Simulation summary

We ran r²SCAN on Sn2Mg2La (No. 123) and found that its permittivity at 633 nm (ε1) is -0.41 and its permittivity at 633 nm (ε2) is 20. When CuPd2Zr2 (No. 127) is calculated with r²SCAN, the wavelength (dip in reflectance) is 450 nm and the reflectance (dip in reflectance) is 48 %. We ran r2SCAN+rVV10 on C12H24CoN18O10 (No. 2) and found that its net magnetic moment is 0.0 μB per atom. We ran r2SCAN with HSE06 band edges on the point defect La_Ge in zinc-blende GeSi and found that its relaxation energy (hole capture at charge -1) is 0.25 eV, its mean phonon energy (hole capture at charge -1) is 22 meV, its classical barrier to nonradiative capture (hole capture at charge -1) is 0.11 eV and its emission width at 300 K (hole capture at charge -1) is 0.27 eV. When a-Ge–As–Te (50 at.% Ge, 12 at.% As and 38 at.% Te) is calculated with r2SCAN+rVV10 (remark: a learned potential made the glass; its conductivities tend to be high), the Cahill-Pohl minimum thermal conductivity at 300 K is 0.35 W/(m K), the Cahill-Pohl minimum thermal conductivity at high temperature is 0.36 W/(m K), the longitudinal speed of sound is 2.89 km/s and the transverse speed of sound is 1.61 km/s. When CrNi12Sb3 (P4/mmm) is calculated with r²SCAN, the electrons per atom (filled shells, Sb 5p) is 3.6 and the band centre from the Fermi level (filled shells, Sb 5p) is -5.49 eV. We ran r²SCAN on BaSrNi4 (Immm) and found that its lowest optical phonon at the zone centre (negative if imaginary) is 75.42 cm⁻¹. When Al5Zn3Ba2 (No. 115) is calculated with r²SCAN (remark: metallic, and in good metals electrons carry most of the heat), the bulk over shear modulus is 1.62, the longitudinal sound speed is 4.67 km/s, the transverse sound speed is 2.72 km/s, the mean sound speed is 3.01 km/s, the Debye temperature is 317 K and the minimum lattice thermal conductivity is 0.70 W/(m K). When PtPd6Cr2 (No. 69) is calculated with r²SCAN, the volume is 15 Å³ per atom. We ran LDA on a neutral O vacancy (site 2 of 4) in WRuIr2O8 (Cmm2) (24-atom cell) and found that its density of states within about 0.4 eV of the Fermi level is 0.520 states/eV per atom. When GaSe2 (No. 1) is calculated with HSE, the calculated band gap is 2.0 eV. We ran MACE-MPA-0+D3(BJ) (machine-learned potential) on cinnabar-type HgSe (+3% biaxial strain parallel to (11-20), zero out-of-plane strain) and found that its lowest optical phonon at the zone centre (negative if imaginary) is 16.70 cm⁻¹. When C18H16Cl2N4Pd (No. 2) is calculated with HSE, the calculated least direct gap is 4.16 eV and the calculated band gap with spin-orbit coupling is 4.05 eV. We ran r²SCAN on Ni5AlSi (P4/mmm) and found that its electrons per atom (filled shells, Ni 3d) is 8.9, its band centre from the Fermi level (filled shells, Ni 3d) is -1.82 eV, its electrons per atom (filled shells, Al 3p) is 2.5, its band centre from the Fermi level (filled shells, Al 3p) is -3.88 eV, its electrons per atom (filled shells, Si 3p) is 3.2 and its band centre from the Fermi level (filled shells, Si 3p) is -4.12 eV. We ran r²SCAN on Mn2Na2OSe2 (No. 139) and found that its volume is 18 Å³ per atom. When Ba3Si5 (No. 63) is calculated with r²SCAN, the resistivity times mean free path along worst axis is 42.3 ×10⁻¹⁶ Ω m².